{"formula": "CaNF", "sg": "C2/m", "xc": "r²SCAN", "magnetization M [μ_B/atom]": 0.00}
{"formula": "NaTlFe2S4", "sg": "C2", "xc": "HSE06", "magnetization M [μ_B/atom]": 0.00}
{"formula": "NbMo3O11", "sg": "P21/m", "xc": "r2SCAN+rVV10", "remark": "the magnetic order is undecided", "magnetization M [μ_B/atom]": 0.05}
{"formula": "Ag3Mn3VS8", "sg": "R-3m", "case": "+0.75% biaxial strain in the (0001) plane", "xc": "HISS", "magnetization M [μ_B/atom]": 0.87}
{"formula": "VMo2TaSe8", "sg": "P3m1", "case": "+1.5% uniaxial strain along [11-20]", "xc": "rev-vdW-DF2", "magnetization M [μ_B/atom]": 0.07}
{"formula": "Cd2OS", "sg": "I-42d", "xc": "r²SCAN", "magnetization M [μ_B/atom]": 0.00}
{"formula": "Y2MnCo3Ge4", "sg": "P-4m2", "xc": "r²SCAN", "magnetization M [μ_B/atom]": 0.00}
{"formula": "ErCu2Si2", "sg": "I4/mmm", "xc": "HSE06", "magnetization M [μ_B/atom]": 0.50}